DFT results

tetragonal PdBi₂, compare: structure
functional: LDA
calculated band gap in LDA: 0.00 eV
observed: band gap 0 eV (β, a metal, no gap)